## K2NaAlAs2 (Ibam)
r2SCAN+rVV10 results
rms atomic displacement of potassium per Cartesian direction at 298 K: 0.149 Å
rms atomic displacement of sodium per Cartesian direction at 298 K: 0.131 Å
rms atomic displacement of aluminum per Cartesian direction at 298 K: 0.103 Å
rms atomic displacement of arsenic per Cartesian direction at 298 K: 0.107 Å

## hexagonal CdCuDy (No. 189)
r2SCAN results
rms atomic displacement of dysprosium per Cartesian direction at 298 K: 0.095 Å
rms atomic displacement of copper per Cartesian direction at 298 K: 0.103 Å
rms atomic displacement of cadmium per Cartesian direction at 298 K: 0.098 Å

## tetragonal AgGaS4Si (No. 82)
r2SCAN results
rms atomic displacement of silver per Cartesian direction at 298 K: 0.151 Å
rms atomic displacement of gallium per Cartesian direction at 298 K: 0.102 Å
rms atomic displacement of silicon per Cartesian direction at 298 K: 0.098 Å
rms atomic displacement of sulfur per Cartesian direction at 298 K: 0.112 Å

## tetragonal Ba3Hf2O5S2 (No. 139)
r2SCAN results
rms atomic displacement of barium per Cartesian direction at 298 K: 0.084 Å
rms atomic displacement of hafnium per Cartesian direction at 298 K: 0.060 Å
rms atomic displacement of oxygen per Cartesian direction at 298 K: 0.089 Å
rms atomic displacement of sulfur per Cartesian direction at 298 K: 0.080 Å

## Bi2O3 (P-421c)
r2SCAN results
rms atomic displacement of bismuth per Cartesian direction at 298 K: 0.095 Å
rms atomic displacement of oxygen per Cartesian direction at 298 K: 0.123 Å

## hexagonal Li2NbO4Ta (No. 187)
r2SCAN results
rms atomic displacement of lithium per Cartesian direction at 298 K: 0.112 Å
rms atomic displacement of tantalum per Cartesian direction at 298 K: 0.043 Å
rms atomic displacement of niobium per Cartesian direction at 298 K: 0.045 Å
rms atomic displacement of oxygen per Cartesian direction at 298 K: 0.062 Å

## rhombohedral Ce3LiNa4Se8 (No. 166)
r2SCAN+rVV10 results
rms atomic displacement of sodium per Cartesian direction at 298 K: 0.145 Å
rms atomic displacement of lithium per Cartesian direction at 298 K: 0.223 Å
rms atomic displacement of cerium per Cartesian direction at 298 K: 0.097 Å
rms atomic displacement of selenium per Cartesian direction at 298 K: 0.114 Å

## Ba2SrO3 (Immm)
r2SCAN results
rms atomic displacement of barium per Cartesian direction at 298 K: 0.093 Å
rms atomic displacement of strontium per Cartesian direction at 298 K: 0.090 Å
rms atomic displacement of oxygen per Cartesian direction at 298 K: 0.108 Å

## orthorhombic HfMgN2 (No. 62)
r2SCAN results
rms atomic displacement of magnesium per Cartesian direction at 298 K: 0.071 Å
rms atomic displacement of hafnium per Cartesian direction at 298 K: 0.056 Å
rms atomic displacement of nitrogen per Cartesian direction at 298 K: 0.068 Å

## orthorhombic AuKS (No. 63)
r2SCAN+rVV10 results
rms atomic displacement of potassium per Cartesian direction at 298 K: 0.169 Å
rms atomic displacement of gold per Cartesian direction at 298 K: 0.147 Å
rms atomic displacement of sulfur per Cartesian direction at 298 K: 0.160 Å

## orthorhombic AsF7Zn (No. 74)
r2SCAN results
rms atomic displacement of zinc per Cartesian direction at 298 K: 0.121 Å
rms atomic displacement of arsenic per Cartesian direction at 298 K: 0.128 Å
rms atomic displacement of fluorine per Cartesian direction at 298 K: 0.166 Å

## cubic Be3BrLi4O12P3 (No. 218)
r2SCAN results
rms atomic displacement of lithium per Cartesian direction at 298 K: 0.115 Å
rms atomic displacement of beryllium per Cartesian direction at 298 K: 0.079 Å
rms atomic displacement of phosphorus per Cartesian direction at 298 K: 0.065 Å
rms atomic displacement of oxygen per Cartesian direction at 298 K: 0.083 Å
rms atomic displacement of bromine per Cartesian direction at 298 K: 0.122 Å

## monoclinic F5FeMg (No. 14)
r2SCAN+U results
rms atomic displacement of magnesium per Cartesian direction at 298 K: 0.092 Å
rms atomic displacement of iron per Cartesian direction at 298 K: 0.075 Å
rms atomic displacement of fluorine per Cartesian direction at 298 K: 0.116 Å

## BaCuSb (P63/mmc)
r2SCAN+rVV10 results
rms atomic displacement of barium per Cartesian direction at 298 K: 0.100 Å
rms atomic displacement of copper per Cartesian direction at 298 K: 0.108 Å
rms atomic displacement of antimony per Cartesian direction at 298 K: 0.092 Å

## wollastonite (CaO3Si) (No. 2)
r2SCAN results
rms atomic displacement of calcium per Cartesian direction at 298 K: 0.080 Å
rms atomic displacement of silicon per Cartesian direction at 298 K: 0.068 Å
rms atomic displacement of oxygen per Cartesian direction at 298 K: 0.092 Å

## LiNiPO4 (Cmcm)
r2SCAN+U results
rms atomic displacement of lithium per Cartesian direction at 298 K: 0.121 Å
rms atomic displacement of nickel per Cartesian direction at 298 K: 0.068 Å
rms atomic displacement of phosphorus per Cartesian direction at 298 K: 0.059 Å
rms atomic displacement of oxygen per Cartesian direction at 298 K: 0.077 Å

## orthorhombic Ba2F5O8Si2Y3 (No. 32)
r2SCAN results
rms atomic displacement of barium per Cartesian direction at 298 K: 0.092 Å
rms atomic displacement of yttrium per Cartesian direction at 298 K: 0.071 Å
rms atomic displacement of silicon per Cartesian direction at 298 K: 0.069 Å
rms atomic displacement of oxygen per Cartesian direction at 298 K: 0.091 Å
rms atomic displacement of fluorine per Cartesian direction at 298 K: 0.112 Å

## TaRhGe (Pnma)
r2SCAN results
rms atomic displacement of tantalum per Cartesian direction at 298 K: 0.065 Å
rms atomic displacement of rhodium per Cartesian direction at 298 K: 0.061 Å
rms atomic displacement of germanium per Cartesian direction at 298 K: 0.063 Å

## orthorhombic Al3Co (No. 62)
r2SCAN results
rms atomic displacement of cobalt per Cartesian direction at 298 K: 0.068 Å
rms atomic displacement of aluminum per Cartesian direction at 298 K: 0.084 Å

## eta-Fe3NNb3
r2SCAN results
rms atomic displacement of niobium per Cartesian direction at 298 K: 0.061 Å
rms atomic displacement of iron per Cartesian direction at 298 K: 0.063 Å
rms atomic displacement of nitrogen per Cartesian direction at 298 K: 0.062 Å

## trigonal Ni4O9Ta2 (No. 165)
r2SCAN+U results
rms atomic displacement of nickel per Cartesian direction at 298 K: 0.067 Å
rms atomic displacement of tantalum per Cartesian direction at 298 K: 0.059 Å
rms atomic displacement of oxygen per Cartesian direction at 298 K: 0.073 Å

## rhombohedral Ca2IP (No. 166)
r2SCAN+rVV10 results
rms atomic displacement of calcium per Cartesian direction at 298 K: 0.103 Å
rms atomic displacement of phosphorus per Cartesian direction at 298 K: 0.097 Å
rms atomic displacement of iodine per Cartesian direction at 298 K: 0.119 Å

## tetragonal CuGaGeS4 (No. 82)
r2SCAN results
rms atomic displacement of copper per Cartesian direction at 298 K: 0.116 Å
rms atomic displacement of gallium per Cartesian direction at 298 K: 0.094 Å
rms atomic displacement of germanium per Cartesian direction at 298 K: 0.085 Å
rms atomic displacement of sulfur per Cartesian direction at 298 K: 0.094 Å

## orthorhombic Ir2S3 (No. 60)
r2SCAN results
rms atomic displacement of iridium per Cartesian direction at 298 K: 0.050 Å
rms atomic displacement of sulfur per Cartesian direction at 298 K: 0.057 Å